First-principles data

[r²SCAN+SOC] tetragonal Mg2ScPb in P4/mmm: density of states within about 0.2 eV of the Fermi level = 0.375 states/eV per atom, mean Fermi velocity = 6.208 10⁵ m/s
[rev-vdW-DF2] monoclinic NbPdTe4 in Cm: density of states within about 0.2 eV of the Fermi level = 0.577 states/eV per atom
[HSE06] tetragonal MgPd5Cd2 in I4/mmm: density of states within about 0.2 eV of the Fermi level = 0.176 states/eV per atom, shear modulus (Hill average) = 41.36 GPa, Young's modulus (Hill average) = 111.8 GPa, elastic constant C11 = 192.2 GPa, elastic constant C12 = 61.91 GPa, elastic constant C13 = 119.6 GPa
[r2SCAN] B2 TiRu in Pm-3m, [111] axis strained uniaxially by -1.5%: density of states within about 0.2 eV of the Fermi level = 0.223 states/eV per atom, mean Fermi velocity = 7.486 10⁵ m/s, energy relative to the unstrained cell = 2.856 meV/atom, uniaxial stress, positive in tension = -3.835 GPa
[LDA] NbRu2Al in Fm-3m, +0.5% uniaxial strain along [111]: density of states within about 0.2 eV of the Fermi level = 0.082 states/eV per atom
[HSE06] CdBiP in I212121: density of states within about 0.2 eV of the Fermi level = 0.013 states/eV per atom
[optB88-vdW] rhombohedral Ca2Pd3Si in R-3m, (11-20) plane strained biaxially by +2%, remaining dimensions unchanged: density of states within about 0.2 eV of the Fermi level = 0.326 states/eV per atom, energy relative to the unstrained cell = 9.819 meV/atom, mean in-plane stress, positive in tension = 4.127 GPa
[HSE06] trigonal Ti5Mo4 in P-3m1: density of states within about 0.2 eV of the Fermi level = 0.779 states/eV per atom
[PBEsol] cubic Cr3Au in Pm-3n, in the V3Au lattice: density of states within about 0.2 eV of the Fermi level = 1.298 states/eV per atom, largest spin moment on one atom = 0.000 μB
[PBEsol] Sr2PtZn in Amm2: density of states within about 0.2 eV of the Fermi level = 0.556 states/eV per atom, mean Fermi velocity = 4.802 10⁵ m/s, shear modulus (Hill average) = 19.28 GPa, Young's modulus (Hill average) = 49.52 GPa, Drude plasma energy (mean over directions) = 3.851 eV, resistivity times mean free path, ρλ (mean over directions) = 18.60 10⁻¹⁶ Ω m²
[r2SCAN] cubic TaRu2Al in Fm-3m, in the TaCo2Al lattice: density of states within about 0.2 eV of the Fermi level = 0.032 states/eV per atom
[LDA] monoclinic B4N2PSb in Cm, -1% isotropic strain within the (100) plane: density of states within about 0.2 eV of the Fermi level = 0.127 states/eV per atom
[LDA] orthorhombic LaNi4Al in Cmmm: density of states within about 0.2 eV of the Fermi level = 0.428 states/eV per atom
[r2SCAN] B2 ScCu in Pm-3m: density of states within about 0.2 eV of the Fermi level = 0.634 states/eV per atom, mean Fermi velocity = 5.409 10⁵ m/s, shear modulus (Hill average) = 42.77 GPa, Young's modulus (Hill average) = 111.5 GPa, elastic constant C11 = 139.1 GPa, elastic constant C12 = 72.61 GPa
[SOGGA11] monoclinic Ga2PSb in C2/m: density of states within about 0.2 eV of the Fermi level = 0.418 states/eV per atom, mean Fermi velocity = 9.359 10⁵ m/s
[LDA] tetragonal Ga4AlN4As in I-4m2, at 5 GPa: density of states within about 0.2 eV of the Fermi level = 0.083 states/eV per atom
[r²SCAN+D3(BJ)] orthorhombic Nb2TiN3 in Immm, -3% isotropic strain within the (100) plane: density of states within about 0.2 eV of the Fermi level = 0.416 states/eV per atom, energy relative to the unstrained cell = 36.52 meV/atom, mean in-plane stress, positive in tension = -19.83 GPa
[AM05] tetragonal Y2Sc2Ge2N in I4/mmm: density of states within about 0.2 eV of the Fermi level = 0.795 states/eV per atom
[HSE03+SOC] ZrSi2-type HfGe2, [001] axis strained uniaxially by +2%: density of states within about 0.2 eV of the Fermi level = 0.270 states/eV per atom
[r2SCAN] Na2NiZnO4 in P2/m, -1.2% uniaxial strain along [100]: density of states within about 0.2 eV of the Fermi level = 0.280 states/eV per atom, energy relative to the unstrained cell = 0.970 meV/atom, uniaxial stress, positive in tension = -2.505 GPa
[vdW-DF-cx] tetragonal BaCo2Sn2 in I4/mmm: density of states within about 0.2 eV of the Fermi level = 0.813 states/eV per atom, spin polarisation near the Fermi level = 15.36 %, largest spin moment on one atom = 0.460 μB
[r2SCAN] cubic Ti7Te in Fm-3m, at 6 GPa: density of states within about 0.2 eV of the Fermi level = 1.217 states/eV per atom
[LDA] tetragonal NiCuZnAl in P4mm: density of states within about 0.2 eV of the Fermi level = 0.336 states/eV per atom, mean Fermi velocity = 8.173 10⁵ m/s
[r2SCAN] CaAg2Ga2 in P4/nmm: density of states within about 0.2 eV of the Fermi level = 0.422 states/eV per atom